Simulation summary

According to SevenNet-0 (machine-learned potential), Cd2SeTe (space group R3m) has a conventional cell volume (hexagonal axes) of 397.6 Å³, a number of atoms in the cell of 12 and a volume per atom of 33.13 Å³.

At the r2SCAN level, Na6OS2 (space group R-3) shows a unit-cell volume (hexagonal axes) of 561.6 Å³ and a number of formula units Z of 3.

According to LDA, TeSe$_2$ (space group C2) (remark: doubtful: it relaxed to a cell whose proportions differ from the given one's by over 8%) has a conventional cell volume (6 atoms) of 154.5 Å³.

At the r2SCAN level, SmIr$_2$Ge$_2$ (space group P4/nmm) shows a unit cell volume (Z = 2) of 180.2 Å³.